ordered Mg0.25Cd0.5Zn0.25Se(110) (space group I-4), top layer Se, then MgCd, from the bulk band edges by r²SCAN+rVV10 -> surface electron affinity χ 4.33 eV
Bi3I3O4Sr (space group I4mm) by r²SCAN+rVV10 shifted to the HSE06 gap -> n⊥c (λ = 589 nm) 2.82, refractive index n in the crystallographic c direction at λ = 589 nm 2.68
As3Rh4Si (space group Pm) by r2SCAN -> unscreened Drude plasma energy 3.06 eV, lowest unscreened intraband plasma energy over electric-field directions 2.23 eV, lowest plasmon energy ħω_pl 21.05 eV, αs (opaque sample) 50 %, T_vis of a 10 nm film 21 %, energy width ΔE of the hyperbolic window 0.00 eV
BrLaO2Sn (space group Cm) by r2SCAN -> total-energy difference E − E(ordered I4mm) 25.31 meV per atom
Co3O4 (space group Fd-3m) by r²SCAN+U -> average Co vibrational frequency ωav 312 cm⁻¹, average O vibrational frequency ωav 535 cm⁻¹
NaO6Si2Ti (space group P-1), evaluated at temperature T = 300 K by r²SCAN+U -> ω at 50% κph accumulation (100 nm grains) 112 cm⁻¹, ω at 90% κph accumulation (100 nm grains) 361 cm⁻¹
MgCu2SiSSe3 (space group Cm), +0.8% biaxial strain in the (001) plane by WC -> hole effective mass (harmonic mean over directions) 0.447 m0
La3Ni4Cu2 (space group C2/m) by r2SCAN -> g(EF) 0.75 per eV per atom
Ag2Cu2S4Ti (space group I-42m), evaluated at temperature T = 300 K by r2SCAN -> ω at 50% κph accumulation (100 nm grains) 30 cm⁻¹, ω at 90% κph accumulation (100 nm grains) 123 cm⁻¹
RbNa3Ag2As2 (space group Pm) by r²SCAN+rVV10 shifted to the HSE06 gap -> calculated blueshift of the absorption onset from the bandgap 0.60 eV, energy at which direct absorption first reaches 10 per micrometre 1.86 eV, absorption coefficient at 589 nm from direct transitions 22 per μm, η_max of an ideal 0.5 μm thick solar cell (direct transitions only) 16.2 %
CsRhS2 (space group R-3m) by r2SCAN -> EFG Vzz (Cs) -19.5 ×10²¹ V/m², Cs quadrupolar asymmetry parameter ηQ 0.00, Cs NQCC (absolute value) 1.62 MHz, position of the highest-frequency peak in the cesium NQR spectrum 0.347 MHz, EFG Vzz (Rh) 0.64 ×10²¹ V/m², Rh quadrupolar asymmetry parameter ηQ 0.00
Ir3La8 (space group R-3) by r2SCAN -> imaginary part of the interband dielectric function at 0.5 eV 67, imaginary part of the interband dielectric function at 0.75 eV 50, imaginary part of the interband dielectric function at 1 eV 36, imaginary part of the interband dielectric function at 1.25 eV 29, imaginary part of the interband dielectric function at 1.5 eV 24, imaginary part of the interband dielectric function at 2 eV 15
KMg2BO3Cl2 (space group R32) by r2SCAN -> ΔHf -2.60 eV/atom
LiInSiO4 (space group Pnma), holes by r²SCAN + SOC -> S (900 K, doping 1e+18 cm⁻³) 845 uV/K, S (900 K, doping 1e+19 cm⁻³) 646 uV/K, S (900 K, doping 1e+20 cm⁻³) 448 uV/K, S (900 K, doping 1e+21 cm⁻³) 250 uV/K
ordered BaMg1.5Zn0.5Ge2 (space group P-4m2) by r2SCAN -> orbital-resolved DOS at EF for Ba 5d (eV⁻¹ per Ba atom) 0.13, orbital-resolved DOS at EF for Zn 3d (eV⁻¹ per Zn atom) 0.010, orbital-resolved DOS at EF for Ge 4s (eV⁻¹ per Ge atom) 0.029, orbital-resolved DOS at EF for Ge 4p (eV⁻¹ per Ge atom) 0.40
MgCl2(0001) on BaMg2Bi2(0001) by r²SCAN+rVV10 -> interface separation energy 0.172 J/m², minimum distance across the interface d_min 3.29 Å, interface dipole -0.454 eV